{"formula": "Mg2ZnS3", "sg": "#9", "case": "Zn_Mg, lattice site 4a (0.0 0.25 0.5), growth environment most favourable for its incorporation", "xc": "r2SCAN with HSE06 band edges", "formation energy at the VBM for charge state +2 [eV]": 0.34, "formation energy at the VBM for charge state 0 [eV]": -0.01}
{"formula": "TaOsSb", "sg": "#216", "xc": "DFT-r2SCAN", "CBM effective mass [m_0]": 0.34}